With r²SCAN+rVV10, we obtain for CsCu2Br3 in Cmcm a unit cell volume of 669.8 Å³ and a number of atoms in the cell of 24.
Calculations on Cs2FeS2 in Ibam with LDA yield a conventional cell volume of 571.9 Å³, a number of atoms in the cell of 20 and a volume per atom of 28.59 Å³.
With r²SCAN, we obtain for Y2PTe2S in P-3m1 a unit-cell volume of 148.2 Å³ and a number of formula units Z of 1.
With r²SCAN, we obtain for B1 BaO a conventional cell volume (Z = 4) of 170.5 Å³.
With r²SCAN, we obtain for CaBe2Ge2-type UCo2P2 a conventional cell volume (10 atoms) of 139.2 Å³.
Calculations on Ca2AlTaO6 in R-3 with r²SCAN+D3(BJ)-ATM yield a volume of the conventional unit cell (hexagonal axes) of 331.0 Å³ and a number of atoms in the cell of 30.
With r²SCAN, we obtain for MgScZr in P3m1 a volume of the conventional unit cell (Z = 1) of 71.25 Å³ and a volume per atom of 23.75 Å³.
Calculations on VF2 in Pbcn with r²SCAN+U+rVV10 yield a unit cell volume (Z = 4) of 145.3 Å³.